compound & space group & method & Re ε$_{r}$ at 633 nm wavelength & imaginary relative permittivity (2nk) at 633 nm \\
\hline
SrPd$_{4}$Ag$_{8}$ & #139 & r2SCAN & -5.9 & 11 \\
Ni$_{5}$IrZn$_{6}$ & #65 & r2SCAN & -6.3 & 18 \\
lithium cerium copper fluoride Li₄CeCu₃F₁₂ & Im3̄ & r2SCAN+U & 2.6 & 0.11 \\
GdPd$_{2}$Al$_{3}$ & #191 & r2SCAN & -0.82 & 12 \\
Ca$_{2}$Au$_{5}$Zn$_{4}$ & #71 & r2SCAN & -13 & 11 \\
Ru$_{2}$FeSi & #123 & r2SCAN & 12 & 27 \\
Nb$_{2}$Ru$_{5}$B$_{2}$Sb & #127 & r2SCAN & 19 & 28 \\
Rh$_{4}$Ir$_{5}$ & #139 & r2SCAN & -30 & 40 \\
Sr$_{2}$FeAlO$_{6}$ & #123 & r2SCAN+U & 3.6 & 3.1 \\
V$_{6}$RuGa & #200 & r2SCAN & -9.4 & 30 \\
SrAg$_{7}$Al$_{5}$ & #44 & r2SCAN & -13 & 21 \\
Ba$_{2}$GeSb$_{2}$ & #12 & r2SCAN+rVV10 & 11 & 15 \\